Simulation summary

C in Fd-3m / PET-OMat-S (machine-learned potential) / unit cell volume: 45.64 Å³ / number of atoms in the cell: 8
La2MgCoO6 in P21/c / r2SCAN+U / unit-cell volume: 240.0 Å³ / number of atoms in the cell: 20
MoSeTe<sub>3</sub>Zr in P3m1, #156 / rev-vdW-DF2 / cell volume (6 atoms): 158.4 Å³
B<sub>4</sub>MoRu in Pmmn, #59 / r²SCAN / cell volume (12 atoms): 109.6 Å³ / volume per atom: 9.130 Å³
CsLiS in P2<sub>1</sub>/m, #11 / PBEsol (remark: doubtful: it relaxed to a cell whose proportions differ from the given one's by over 8%) / cell volume (Z = 2): 202.6 Å³
AuGaTe<sub>2</sub> in P1, #1 / r²SCAN (remark: doubtful: it relaxed to a cell whose proportions differ from the given one's by over 8%) / conventional cell volume: 249.0 Å³ / number of formula units Z: 2
Co3Pd2Cu4H5 in I4/mmm / r²SCAN / cell volume: 245.8 Å³ / number of formula units Z: 2 / volume per atom: 8.780 Å³
Al<sub>2</sub>Pd<sub>3</sub>Sr in P6/mmm, #191 / r²SCAN / unit-cell volume: 110.8 Å³ / number of atoms in the cell: 6
NiRuSi<sub>4</sub> in P4/mmm, #123 / PBEsol / unit-cell volume: 83.60 Å³ / number of formula units Z: 1
cubic perovskite cesium tin triiodide / r²SCAN / volume of the conventional unit cell: 243.3 Å³ / number of atoms in the cell: 5
C<sub>5</sub>GeSi<sub>5</sub>Sn in Pmm2, #25 / r2SCAN+rVV10 / unit cell volume (Z = 1): 150.7 Å³
NdOF (neodymium oxyfluoride) in P4/nmm, #129 / HSE06 / cell volume (6 atoms): 78.52 Å³ / volume per atom: 13.09 Å³